Computed values

r2SCAN+rVV10 run on rhombohedral SbI₃(101̄1) on top of cubic Sc₄C₃(100) finished: W_sep = 1.58 J m-2, shortest interatomic distance across the interface = 2.04 angstrom, interface dipole potential = 1.53 eV
r2SCAN+rVV10 run on trigonal Sc₂C(0001) on top of orthorhombic RuGa₂(111) (remark: this method failed a lab check: work of separation) finished: W_sep = 2.88 J m-2